Simulation summary

compound	space group	case	measured	theory	remark	me* [m_e]
Rb3Sr2UTe6	C2/m	-	-	r2SCAN+rVV10	-	4.30
K4IO5	I4, no. 79	-	-	r2SCAN meta-GGA	-	4.10
Li2MnBr2Cl2	Cmmm, no. 65	(1,1) superlattice	-	EV93	doubtful	2.43
ordered Na0.75Li0.25NO3	R32, no. 155	-	-	r2SCAN meta-GGA	-	2.00
Ba(OH)F	Pmn2_1, no. 31	-	-	r2SCAN meta-GGA	-	0.51
Cu2CdSnSe2S2	C2	-	-	r2SCAN meta-GGA	-	0.06
Li5BS4	Pmmn, no. 59	-	-	r2SCAN meta-GGA	-	0.64
RbNaCd3O4	Cm, no. 8	-	-	r2SCAN meta-GGA	-	0.26
ordered Hf2Pt2Al0.5In0.5Sb	I-4, no. 82	-	-	DFT (PBEsol)	-	0.74
Ba3(PO4)2	P2_1/c, no. 14	-	-	r2SCAN meta-GGA	-	0.59
Li5NCl2	R-3m, no. 166	-	-	r2SCAN meta-GGA	-	0.48
BaSr2Ti2O7	I4/mmm, no. 139	-	-	r2SCAN meta-GGA	-	0.70
Ba3Ir2H12	P-3m1, no. 164	-	-	r2SCAN meta-GGA	-	1.20
Cs2PdTe2	Immm, no. 71	-	-	DFT (PBEsol)	-	0.62
BaLaCuS3	Pnma, no. 62	-	-	r2SCAN meta-GGA	-	0.67
Pb2TiSnO6	I4mm, no. 107	-	-	TPSS	-	0.32
monoclinic MnSb2S4	C2/m	-	-	r2SCAN+rVV10	-	0.49
NaAgO	I4/mmm, no. 139	-	-	r2SCAN meta-GGA	-	0.61
15R-ZnS	-	+3% (0001) biaxial strain	unstrained ZnS (phase not stated): electron mass 0.28 m_e (300 K)	DFT-LDA	-	0.16
CaY2Te2Se2	P2/m, no. 10	-	-	r2SCAN+rVV10	-	0.40
CuCN	P6mm, no. 183	-1.2% (11-20) biaxial strain	-	HSE06 hybrid DFT	doubtful	0.44
ordered AlSeI0.5Cl0.5	Cm, no. 8	-	-	r2SCAN+rVV10	-	0.43
K2NaInF6	Fm-3m, no. 225	-	-	r2SCAN meta-GGA	-	0.61
Ga7P3As2Sb2	R3m	-	-	AK13	doubtful: the gap is so narrow that the bands may be inverted	0.13